Calculated properties

| Crystal | Symmetry | Functional | Cell volume [Å³] | Number of atoms in the cell |
|---|---|---|---|---|
| BaLa2ZnTe5 | I4/mcm | r2SCAN | 1210 | 36 |